{"compound": "NiCaP2O7", "space_group": "P-1, triclinic", "method": "r2SCAN+U", "zz component of the Ca electric-field-gradient tensor in its principal axis system [×10²¹ V/m²]": 4.62, "asymmetry parameter η of the Ca EFG tensor": 0.87, "Ca quadrupolar coupling magnitude [MHz]": 4.56, "highest pure quadrupole resonance frequency of calcium [MHz]": 0.897, "zz component of the Ni electric-field-gradient tensor in its principal axis system [×10²¹ V/m²]": 4.36, "asymmetry parameter η of the Ni EFG tensor": 0.02}
{"compound": "AgPd2F5 (silver palladium fluoride)", "space_group": "C2/m, monoclinic", "method": "DFT (r2SCAN)", "zz component of the Ag electric-field-gradient tensor in its principal axis system [×10²¹ V/m²]": 4.21, "asymmetry parameter η of the Ag EFG tensor": 0.71}
{"compound": "KUO11N3", "space_group": "C2/c, monoclinic", "method": "DFT (r2SCAN)", "zz component of the K electric-field-gradient tensor in its principal axis system [×10²¹ V/m²]": -1.95, "asymmetry parameter η of the K EFG tensor": 0.35, "K quadrupolar coupling magnitude [MHz]": 2.85, "highest pure quadrupole resonance frequency of potassium [MHz]": 1.45, "zz component of the U electric-field-gradient tensor in its principal axis system [×10²¹ V/m²]": 105, "asymmetry parameter η of the U EFG tensor": 0.04}
{"compound": "Ba2RhRuO6 (barium rhodium ruthenium oxide)", "space_group": "C2/m, monoclinic", "method": "DFT (r2SCAN)", "zz component of the Ba electric-field-gradient tensor in its principal axis system [×10²¹ V/m²]": -0.73, "asymmetry parameter η of the Ba EFG tensor": 0.93, "Ba quadrupolar coupling magnitude [MHz]": 4.16, "highest pure quadrupole resonance frequency of barium [MHz]": 2.36, "zz component of the Rh electric-field-gradient tensor in its principal axis system [×10²¹ V/m²]": -0.56, "asymmetry parameter η of the Rh EFG tensor": 0.68}
{"compound": "ScLiCs2At6", "space_group": "Fm-3m, cubic", "method": "r2SCAN+rVV10", "zz component of the Cs electric-field-gradient tensor in its principal axis system [×10²¹ V/m²]": 0.00, "zz component of the Li electric-field-gradient tensor in its principal axis system [×10²¹ V/m²]": 0.00, "zz component of the Sc electric-field-gradient tensor in its principal axis system [×10²¹ V/m²]": 0.00, "zz component of the At electric-field-gradient tensor in its principal axis system [×10²¹ V/m²]": 50.5, "asymmetry parameter η of the At EFG tensor": 0.00}
{"compound": "NbMnGa2 intermetallic", "space_group": "P4/mmm, tetragonal", "method": "DFT (r2SCAN)", "zz component of the Nb electric-field-gradient tensor in its principal axis system [×10²¹ V/m²]": 4.15, "asymmetry parameter η of the Nb EFG tensor": 0.00, "Nb quadrupolar coupling magnitude [MHz]": 32.1, "highest pure quadrupole resonance frequency of niobium [MHz]": 5.35, "zz component of the Mn electric-field-gradient tensor in its principal axis system [×10²¹ V/m²]": 5.33, "asymmetry parameter η of the Mn EFG tensor": 0.00}
{"compound": "Ag2Na4AsP", "space_group": "Amm2, orthorhombic", "method": "DFT (r2SCAN)", "zz component of the Ag electric-field-gradient tensor in its principal axis system [×10²¹ V/m²]": -20.8, "asymmetry parameter η of the Ag EFG tensor": 0.35, "zz component of the As electric-field-gradient tensor in its principal axis system [×10²¹ V/m²]": -5.40, "asymmetry parameter η of the As EFG tensor": 0.57, "As quadrupolar coupling magnitude [MHz]": 40.6, "highest pure quadrupole resonance frequency of arsenic [MHz]": 21.4}
{"compound": "Mg5PdCu4 intermetallic", "space_group": "P4/mmm, tetragonal", "method": "DFT (r2SCAN)", "zz component of the Pd electric-field-gradient tensor in its principal axis system [×10²¹ V/m²]": 1.61, "asymmetry parameter η of the Pd EFG tensor": 0.00, "Pd quadrupolar coupling magnitude [MHz]": 25.7, "highest pure quadrupole resonance frequency of palladium [MHz]": 7.72}
{"compound": "C6H6Br2Cl2CuN4", "space_group": "C2/c", "method": "r2SCAN+rVV10", "zz component of the Cu electric-field-gradient tensor in its principal axis system [×10²¹ V/m²]": -7.37, "asymmetry parameter η of the Cu EFG tensor": 0.38, "Cu quadrupolar coupling magnitude [MHz]": 39.2, "highest pure quadrupole resonance frequency of copper [MHz]": 20.1, "zz component of the Br electric-field-gradient tensor in its principal axis system [×10²¹ V/m²]": 25.8, "asymmetry parameter η of the Br EFG tensor": 0.43}
{"compound": "YbTa2B6 (ytterbium tantalum boride)", "space_group": "P6/mmm, hexagonal", "method": "DFT (r2SCAN)", "zz component of the Ta electric-field-gradient tensor in its principal axis system [×10²¹ V/m²]": 4.49, "asymmetry parameter η of the Ta EFG tensor": 0.00, "Ta quadrupolar coupling magnitude [MHz]": 344, "highest pure quadrupole resonance frequency of tantalum [MHz]": 73.8}
{"compound": "NiAl2Cl8 (nickel aluminum chloride)", "space_group": "C2/c, monoclinic", "method": "r2SCAN+U+rVV10", "zz component of the Ni electric-field-gradient tensor in its principal axis system [×10²¹ V/m²]": -1.17, "asymmetry parameter η of the Ni EFG tensor": 0.08, "Ni quadrupolar coupling magnitude [MHz]": 4.60, "highest pure quadrupole resonance frequency of nickel [MHz]": 2.30, "zz component of the Al electric-field-gradient tensor in its principal axis system [×10²¹ V/m²]": -1.75, "asymmetry parameter η of the Al EFG tensor": 0.60}
{"compound": "Nb2Ni2In intermetallic", "space_group": "P42/mnm, tetragonal", "method": "DFT (r2SCAN)", "zz component of the Ni electric-field-gradient tensor in its principal axis system [×10²¹ V/m²]": -1.88, "asymmetry parameter η of the Ni EFG tensor": 0.54, "Ni quadrupolar coupling magnitude [MHz]": 7.37, "highest pure quadrupole resonance frequency of nickel [MHz]": 3.86, "zz component of the In electric-field-gradient tensor in its principal axis system [×10²¹ V/m²]": 10.7, "asymmetry parameter η of the In EFG tensor": 0.00}
{"compound": "CdRuF6", "space_group": "R-3", "method": "DFT (r2SCAN)", "zz component of the Cd electric-field-gradient tensor in its principal axis system [×10²¹ V/m²]": -3.11, "asymmetry parameter η of the Cd EFG tensor": 0.79, "zz component of the Ru electric-field-gradient tensor in its principal axis system [×10²¹ V/m²]": 24.3, "asymmetry parameter η of the Ru EFG tensor": 0.08, "Ru quadrupolar coupling magnitude [MHz]": 270, "highest pure quadrupole resonance frequency of ruthenium [MHz]": 80.9}
{"compound": "C16H14O2", "space_group": "P21212, orthorhombic", "method": "r2SCAN+rVV10", "zz component of the O electric-field-gradient tensor in its principal axis system [×10²¹ V/m²]": -17.7, "asymmetry parameter η of the O EFG tensor": 0.27, "O quadrupolar coupling magnitude [MHz]": 10.9, "highest pure quadrupole resonance frequency of oxygen [MHz]": 3.24}
{"compound": "LaSc2Ga4 intermetallic", "space_group": "Immm, orthorhombic", "method": "DFT (r2SCAN)", "zz component of the La electric-field-gradient tensor in its principal axis system [×10²¹ V/m²]": -5.84, "asymmetry parameter η of the La EFG tensor": 0.39, "La quadrupolar coupling magnitude [MHz]": 29.1, "highest pure quadrupole resonance frequency of lanthanum [MHz]": 6.13, "zz component of the Sc electric-field-gradient tensor in its principal axis system [×10²¹ V/m²]": -1.67, "asymmetry parameter η of the Sc EFG tensor": 0.07}
{"compound": "CaYPd2P2", "space_group": "P-3m1", "method": "DFT (r2SCAN)", "zz component of the Ca electric-field-gradient tensor in its principal axis system [×10²¹ V/m²]": -0.78, "asymmetry parameter η of the Ca EFG tensor": 0.00, "Ca quadrupolar coupling magnitude [MHz]": 0.772, "highest pure quadrupole resonance frequency of calcium [MHz]": 0.165, "zz component of the Y electric-field-gradient tensor in its principal axis system [×10²¹ V/m²]": -0.41, "asymmetry parameter η of the Y EFG tensor": 0.00}
{"compound": "LuFeC2 (lutetium iron carbide)", "space_group": "Amm2, orthorhombic", "method": "DFT (r2SCAN)", "zz component of the C electric-field-gradient tensor in its principal axis system [×10²¹ V/m²]": 2.07, "asymmetry parameter η of the C EFG tensor": 0.78}
{"compound": "K2LaAcS4 (potassium lanthanum actinium sulfide)", "space_group": "P2/m, monoclinic", "method": "r2SCAN+rVV10", "zz component of the La electric-field-gradient tensor in its principal axis system [×10²¹ V/m²]": 5.43, "asymmetry parameter η of the La EFG tensor": 0.16, "La quadrupolar coupling magnitude [MHz]": 27.0, "highest pure quadrupole resonance frequency of lanthanum [MHz]": 5.78, "zz component of the Ac electric-field-gradient tensor in its principal axis system [×10²¹ V/m²]": 14.9, "asymmetry parameter η of the Ac EFG tensor": 0.25}
{"compound": "La4C2Cl5", "space_group": "Immm, orthorhombic", "method": "r2SCAN+rVV10", "zz component of the C electric-field-gradient tensor in its principal axis system [×10²¹ V/m²]": -2.01, "asymmetry parameter η of the C EFG tensor": 0.24}
{"compound": "CaY2Cu6 intermetallic", "space_group": "P6/mmm, hexagonal", "method": "DFT (r2SCAN)", "zz component of the Y electric-field-gradient tensor in its principal axis system [×10²¹ V/m²]": -4.74, "asymmetry parameter η of the Y EFG tensor": 0.00, "zz component of the Cu electric-field-gradient tensor in its principal axis system [×10²¹ V/m²]": 5.08, "asymmetry parameter η of the Cu EFG tensor": 0.39, "Cu quadrupolar coupling magnitude [MHz]": 27.0, "highest pure quadrupole resonance frequency of copper [MHz]": 13.9}
{"compound": "La8CoNi2Ru intermetallic", "space_group": "P2/m, monoclinic", "method": "DFT (r2SCAN)", "zz component of the Co electric-field-gradient tensor in its principal axis system [×10²¹ V/m²]": 4.83, "asymmetry parameter η of the Co EFG tensor": 0.87, "Co quadrupolar coupling magnitude [MHz]": 49.1, "highest pure quadrupole resonance frequency of cobalt [MHz]": 9.66, "zz component of the Ni electric-field-gradient tensor in its principal axis system [×10²¹ V/m²]": -7.85, "asymmetry parameter η of the Ni EFG tensor": 0.53}
{"compound": "Al2Ir2NiCoTi2", "space_group": "P-4m2, tetragonal", "method": "DFT (r2SCAN)", "zz component of the Ti electric-field-gradient tensor in its principal axis system [×10²¹ V/m²]": -0.28, "asymmetry parameter η of the Ti EFG tensor": 0.84, "Ti quadrupolar coupling magnitude [MHz]": 1.70, "highest pure quadrupole resonance frequency of titanium [MHz]": 0.337, "zz component of the Co electric-field-gradient tensor in its principal axis system [×10²¹ V/m²]": 0.03, "zz component of the Al electric-field-gradient tensor in its principal axis system [×10²¹ V/m²]": -0.10}
{"compound": "Ba2GdMoO6 (barium gadolinium molybdenum oxide)", "space_group": "C2/m, monoclinic", "method": "r2SCAN+U", "zz component of the Ba electric-field-gradient tensor in its principal axis system [×10²¹ V/m²]": 3.86, "asymmetry parameter η of the Ba EFG tensor": 0.28, "Ba quadrupolar coupling magnitude [MHz]": 22.0, "highest pure quadrupole resonance frequency of barium [MHz]": 11.2, "zz component of the Gd electric-field-gradient tensor in its principal axis system [×10²¹ V/m²]": 6.59, "asymmetry parameter η of the Gd EFG tensor": 0.10}
{"compound": "Pd8Ge2Bi", "space_group": "C2/m, monoclinic", "method": "DFT (r2SCAN)", "zz component of the Ge electric-field-gradient tensor in its principal axis system [×10²¹ V/m²]": -2.93, "asymmetry parameter η of the Ge EFG tensor": 0.78, "Ge quadrupolar coupling magnitude [MHz]": 13.9, "highest pure quadrupole resonance frequency of germanium [MHz]": 2.20, "zz component of the Bi electric-field-gradient tensor in its principal axis system [×10²¹ V/m²]": -32.1, "asymmetry parameter η of the Bi EFG tensor": 0.43}
{"compound": "Fr5BrF4", "space_group": "C2/m, monoclinic", "method": "r2SCAN+rVV10", "zz component of the Br electric-field-gradient tensor in its principal axis system [×10²¹ V/m²]": -2.51, "asymmetry parameter η of the Br EFG tensor": 0.75, "Br quadrupolar coupling magnitude [MHz]": 18.7, "highest pure quadrupole resonance frequency of bromine [MHz]": 10.2}
{"compound": "Ba2Pd6SnSb (barium palladium tin antimonide)", "space_group": "C2/m, monoclinic", "method": "DFT (r2SCAN)", "zz component of the Sb electric-field-gradient tensor in its principal axis system [×10²¹ V/m²]": 9.47, "asymmetry parameter η of the Sb EFG tensor": 0.54, "Sb quadrupolar coupling magnitude [MHz]": 124, "highest pure quadrupole resonance frequency of antimony [MHz]": 35.5}
{"compound": "Co2Fe3NbP6O24", "space_group": "R3, rhombohedral", "method": "r2SCAN+U", "zz component of the Nb electric-field-gradient tensor in its principal axis system [×10²¹ V/m²]": -1.01, "asymmetry parameter η of the Nb EFG tensor": 0.35, "Nb quadrupolar coupling magnitude [MHz]": 7.78, "highest pure quadrupole resonance frequency of niobium [MHz]": 1.28}
{"compound": "Ti6Zn5Al intermetallic", "space_group": "Cmmm, orthorhombic", "method": "DFT (r2SCAN)", "zz component of the Al electric-field-gradient tensor in its principal axis system [×10²¹ V/m²]": -0.09, "asymmetry parameter η of the Al EFG tensor": 0.51, "Al quadrupolar coupling magnitude [MHz]": 0.320, "highest pure quadrupole resonance frequency of aluminum [MHz]": 0.092}
{"compound": "MnTaS4 (manganese tantalum sulfide)", "space_group": "C2/m, monoclinic", "method": "r2SCAN+rVV10", "zz component of the Mn electric-field-gradient tensor in its principal axis system [×10²¹ V/m²]": 2.58, "asymmetry parameter η of the Mn EFG tensor": 0.10, "Mn quadrupolar coupling magnitude [MHz]": 20.6, "highest pure quadrupole resonance frequency of manganese [MHz]": 6.17, "zz component of the Ta electric-field-gradient tensor in its principal axis system [×10²¹ V/m²]": 14.6, "asymmetry parameter η of the Ta EFG tensor": 0.82}
{"compound": "Y2InN", "space_group": "R-3m", "method": "DFT (r2SCAN)", "zz component of the Y electric-field-gradient tensor in its principal axis system [×10²¹ V/m²]": 1.94, "asymmetry parameter η of the Y EFG tensor": 0.00, "zz component of the In electric-field-gradient tensor in its principal axis system [×10²¹ V/m²]": -30.8, "asymmetry parameter η of the In EFG tensor": 0.00, "In quadrupolar coupling magnitude [MHz]": 575, "highest pure quadrupole resonance frequency of indium [MHz]": 95.9}
{"compound": "SrCuS2 (strontium copper sulfide)", "space_group": "P4/nmm, tetragonal", "method": "DFT (r2SCAN)", "zz component of the Sr electric-field-gradient tensor in its principal axis system [×10²¹ V/m²]": 3.70, "asymmetry parameter η of the Sr EFG tensor": 0.00, "Sr quadrupolar coupling magnitude [MHz]": 27.3, "highest pure quadrupole resonance frequency of strontium [MHz]": 4.55, "zz component of the Cu electric-field-gradient tensor in its principal axis system [×10²¹ V/m²]": -7.34, "asymmetry parameter η of the Cu EFG tensor": 0.00}
{"compound": "Y3ZnTe", "space_group": "C2/m", "method": "r2SCAN+rVV10", "zz component of the Zn electric-field-gradient tensor in its principal axis system [×10²¹ V/m²]": -3.60, "asymmetry parameter η of the Zn EFG tensor": 0.62, "Zn quadrupolar coupling magnitude [MHz]": 10.6, "highest pure quadrupole resonance frequency of zinc [MHz]": 3.00, "zz component of the Te electric-field-gradient tensor in its principal axis system [×10²¹ V/m²]": 6.78, "asymmetry parameter η of the Te EFG tensor": 0.22}